crystal  space group  case  theory  remark  result
CuGe2Mn5  #38  -3% uniaxial strain along [010], other dimensions held  HSE06  -  calculated band gap 0.00 eV
O12PbRe4  #229  -  r2SCAN  -  phonon-limited resistivity at 300 K along the best direction in r2SCAN 7.74 μΩ cm; ratio of the highest to the lowest resistivity by direction in r2SCAN 1.00; phonon-limited resistivity at 77 K by Ziman's formula in r2SCAN 0.62 μΩ cm; rise of the phonon-limited resistivity with temperature at 300 K in r2SCAN 0.506 % per K; Drude lifetime of the electrons at 300 K 22.5 fs; plasma energy in r2SCAN 5.30 eV
CuMg3Sn2Y3  #189  -  r2SCAN  -  width of hyperbolic range 0.13 eV; mean interband ε2 from 800 to 2500 nm 27
crystalline Ir/a-HfSiO4, with 7 interfacial O atoms per nm²  -  -  r2SCAN with HSE06 band edges  a learned potential made the glass; doubtful  hole barrier 2.16 eV
AlCuS4Zn2  #121  Ni-for-Zn substitution (NiZn)  r2SCAN with HSE06 band edges  -  transition level above valence band (+1/0) 0.52 eV; transition level below conduction band (+1/0) 2.56 eV; transition level above valence band (0/-1) 1.92 eV; transition level below conduction band (0/-1) 1.16 eV
(010) Al4CoNi4Ti surface  #8  4.1 Å film  HISS  doubtful: it includes the strain energy of another functional's geometry  surface energy 1.99 J/m²
BiGe2Sc5  #140  -  r2SCAN  -  shear modulus 46.3 GPa; Young's modulus 116 GPa; Poisson ratio 0.25; density 5.53 g/cm³; hydrostatic bulk modulus 76.5 GPa; universal anisotropy index 0.47
AgCuGeSe3  Cc  Ge vacancy, in the growth that favours it most  r2SCAN with HSE06 band edges  further charges may be stable  formation energy with Fermi level in mid gap 2.20 eV
AuP2Y  #129  -  r2SCAN  -  calculated band gap with spin-orbit coupling 0.00 eV
La4NiO8  #65  mobile holes (h⁺)  HSE06 + SOC  -  Seebeck coefficient at 600 K (doping 1e+18 per cm³) 783 μV/K; Seebeck coefficient at 600 K (doping 1e+19 per cm³) 585 μV/K; Seebeck coefficient at 600 K (doping 1e+20 per cm³) 387 μV/K; Seebeck coefficient at 600 K (doping 1e+21 per cm³) 191 μV/K
Au3Pd4Pt  #139  -  r2SCAN  -  magnetisation 0.11 T; spin polarisation at Fermi level -29 %
F6GaRh  #148  -  r2SCAN  -  mean Bader charge (Ga) 2.23 e; mean Bader charge (Rh) 1.75 e; mean Bader charge (F) -0.66 e
(010) C4HfMoNb2 surface  #12  6.3 Å film  r2SCAN  -  mean distance to the nearest neighbour 2.085 Å; distance between the film's outermost nuclei 4.735 Å; shortest distance between two atoms 2.016 Å
Ir5Ta4Zn  #123  -  r2SCAN  -  interband ε2 (0.5 eV) 44; interband ε2 (0.75 eV) 23; interband ε2 (1 eV) 12; interband ε2 (1.25 eV) 8.2; interband ε2 (1.5 eV) 9.0; interband ε2 (2 eV) 18
BaPb3S6Sr2  #12  -  PBEsol  -  volume 27.1 Å³ per atom
C14H28CoN2O16P4  #2  -  r2SCAN+rVV10  -  shear modulus 9.6 GPa; Young's modulus 24.6 GPa; Poisson ratio 0.28; density 1.84 g/cm³; hydrostatic bulk modulus 14.5 GPa; universal anisotropy index 6.2
alpha-diarsenic triselenide  -  As-on-Se antisite (AsSe), site 4e at 0.13 0.62 0.6  HSE06  further charges may be stable  emission width at 300 K (hole capture at charge -1) 0.32 eV
C7H4Cu2N6  #19  -  r2SCAN+rVV10  -  energy above hull 278 meV/atom; cohesive energy 5.13 eV/atom; density 2.47 g/cm³
IrNi2Pd  #123  -  r2SCAN  -  interband ε2 (0.5 eV) 220; interband ε2 (0.75 eV) 143; interband ε2 (1 eV) 94; interband ε2 (1.25 eV) 63; interband ε2 (1.5 eV) 46; interband ε2 (2 eV) 27
ZrN(100)/CaO(100) interface  -  -  r2SCAN+rVV10  -  shortest distance across 2.33 Å; interface dipole 1.79 eV
Au2CdS3SeSn  #8  on the lattice of Ag2CdSnS3Se  HSE06  without LO-TO splitting  top optical phonon 362 cm⁻¹
Mg6Pd5Zn  #71  -  r2SCAN  -  interband ε2 (3 eV) 6.9; interband ε2 (5 eV) 3.5
Ga6Ho  #125  -  r2SCAN  -  unscreened plasma energy of free electrons 4.68 eV; least unscreened plasma energy over polarisations 3.16 eV; lowest plasmon 14.19 eV; plasmonic quality −ε1/ε2 at 633 nm 0.04; sunlight absorbed by an opaque piece 34 %; daylight through a 10 nm film 11 %
BaCaGeO4  #11  mobile holes (h⁺)  r2SCAN + SOC  -  Seebeck coefficient at 300 K (doping 1e+18 per cm³) 713 μV/K; Seebeck coefficient at 300 K (doping 1e+19 per cm³) 514 μV/K; Seebeck coefficient at 300 K (doping 1e+20 per cm³) 316 μV/K; Seebeck coefficient at 300 K (doping 1e+21 per cm³) 117 μV/K
Al2BiSb  I-42d  interstitial Bi, in the growth that favours it most  r2SCAN+rVV10 with HSE06 band edges  further charges may be stable  formation energy with Fermi level at valence band top (charge +3) 2.28 eV; formation energy with Fermi level at valence band top (charge +2) 2.50 eV; formation energy with Fermi level at valence band top (charge +1) 2.74 eV; formation energy with Fermi level at valence band top (charge 0) 3.24 eV; formation energy with Fermi level at valence band top (charge -1) 3.97 eV; formation energy with Fermi level at valence band top (charge -2) 5.80 eV
Ga2Hf2Nb  #127  -  HSEsol  -  calculated band gap 0.00 eV
CdMgO2  #122  -  r2SCAN + SOC  -  valence spin splitting 0.00 meV; conduction spin splitting 0.00 meV
(NO2)PtF6  Cmmm  (111) surface  r2SCAN+rVV10  -  work function 7.98 eV
Al4As3Sb  #215  -  r2SCAN  -  band edge's slope at 300 K (valence edge at a fixed lattice) 0.20 meV/K; band edge's zero point shift (valence edge at a fixed lattice) 37 meV; band edge's shift at 300 K (valence edge at a fixed lattice) 78 meV
D024 Pd3Zr  -  -  r2SCAN  -  bulk modulus 187 GPa
CaIrMg2  #62  -  r2SCAN  -  colour CIELAB (L*) 79; colour CIELAB (a*) 0.00; colour CIELAB (b*) 2; colour CIELAB (C*) 2
NbNi4Ti5  #123  -  r2SCAN  -  shear modulus 47.3 GPa; Young's modulus 129 GPa; Poisson ratio 0.36; density 6.60 g/cm³; hydrostatic bulk modulus 159 GPa; universal anisotropy index 0.13